Computed values

| formula | space group | functional | result |
|---|---|---|---|
| zinc-blende CdSe | F-43m | r²SCAN+D3 | cell volume V (Z = 4) 227.0 Å³; volume per atom 28.38 Å³ |
| InAl3AsSb3 | P3m1 | SCAN | cell volume 232.4 Å³; number of formula units Z 1 |
| Cs2ZnSn3Se8 | P212121 | SCAN | unit-cell volume 1914 Å³; number of atoms in the cell 56 |
| SbS2 | C2/m | rev-vdW-DF2 | volume of the conventional unit cell 301.3 Å³; number of formula units Z 4 |